DFT results

With r2SCAN meta-GGA, we obtain for TiFe14Ge (Cmmm) an orbital-resolved DOS at EF for Ti 3d (eV⁻¹ per Ti atom) of 0.28, an orbital-resolved DOS at EF for Fe 3d (eV⁻¹ per Fe atom) of 0.45, an orbital-resolved DOS at EF for Ge 4s (eV⁻¹ per Ge atom) of 0.026 and an orbital-resolved DOS at EF for Ge 4p (eV⁻¹ per Ge atom) of 0.19.
With r2SCAN meta-GGA, we obtain for Ca3Np2PuN6 (C2/m) an orbital-resolved DOS at EF for Ca 3d (eV⁻¹ per Ca atom) of 0.11, an orbital-resolved DOS at EF for Np 6d (eV⁻¹ per Np atom) of 0.12, an orbital-resolved DOS at EF for Np 5f (eV⁻¹ per Np atom) of 0.92, an orbital-resolved DOS at EF for Pu 6d (eV⁻¹ per Pu atom) of 0.16, an orbital-resolved DOS at EF for Pu 5f (eV⁻¹ per Pu atom) of 0.80 and an orbital-resolved DOS at EF for N 2p (eV⁻¹ per N atom) of 0.043.
With r2SCAN meta-GGA, we obtain for Zr2CuAl (P4/mmm) an orbital-resolved DOS at EF for Zr 4d (eV⁻¹ per Zr atom) of 0.87, an orbital-resolved DOS at EF for Cu 3d (eV⁻¹ per Cu atom) of 0.10 and an orbital-resolved DOS at EF for Al 3p (eV⁻¹ per Al atom) of 0.12.
Calculations on Ba4YBi3O12 (Im-3m) with r2SCAN meta-GGA yield an orbital-resolved DOS at EF for Ba 5d (eV⁻¹ per Ba atom) of 0.002, an orbital-resolved DOS at EF for Y 4d (eV⁻¹ per Y atom) of 0.15, an orbital-resolved DOS at EF for Bi 6s (eV⁻¹ per Bi atom) of 0.33, an orbital-resolved DOS at EF for Bi 6p (eV⁻¹ per Bi atom) of 0.052 and an orbital-resolved DOS at EF for O 2p (eV⁻¹ per O atom) of 0.19.
Calculations on Cu2V7S12 (P-1) with r2SCAN meta-GGA yield an orbital-resolved DOS at EF for Cu 3d (eV⁻¹ per Cu atom) of 0.23, an orbital-resolved DOS at EF for V 3d (eV⁻¹ per V atom) of 0.34 and an orbital-resolved DOS at EF for S 3p (eV⁻¹ per S atom) of 0.10.
Calculations on Lu3Ni2Ge3 (Cmcm) with r2SCAN meta-GGA yield an orbital-resolved DOS at EF for Lu 5d (eV⁻¹ per Lu atom) of 0.33, an orbital-resolved DOS at EF for Lu 4f (eV⁻¹ per Lu atom) of 0.002, an orbital-resolved DOS at EF for Ni 3d (eV⁻¹ per Ni atom) of 0.31, an orbital-resolved DOS at EF for Ge 4s (eV⁻¹ per Ge atom) of 0.013 and an orbital-resolved DOS at EF for Ge 4p (eV⁻¹ per Ge atom) of 0.17.
Calculations on Sc4Ir3Ga (P4/mmm) with r2SCAN meta-GGA yield an orbital-resolved DOS at EF for Sc 3d (eV⁻¹ per Sc atom) of 0.31, an orbital-resolved DOS at EF for Ir 5d (eV⁻¹ per Ir atom) of 0.37, an orbital-resolved DOS at EF for Ga 4s (eV⁻¹ per Ga atom) of 0.058 and an orbital-resolved DOS at EF for Ga 4p (eV⁻¹ per Ga atom) of 0.25.
With r2SCAN meta-GGA, we obtain for Mn3Ni12Ag (P4/mmm) an orbital-resolved DOS at EF for Mn 3d (eV⁻¹ per Mn atom) of 0.21, an orbital-resolved DOS at EF for Ni 3d (eV⁻¹ per Ni atom) of 0.61 and an orbital-resolved DOS at EF for Ag 4d (eV⁻¹ per Ag atom) of 0.18.